Q: What does r2SCAN give for trigonal Lu₂O₂Se (lutetium oxyselenide) [P3̄m1]?
A: The average electron effective mass is 0.44 m_0.

Task: estimate the PW91 result for ZnSe (zinc selenide).
Answer: average electron effective mass 0.09 m_0
As measured, ZnSe (F-43m) has an electron mass of 0.14 m_e (zincblende, 300 K).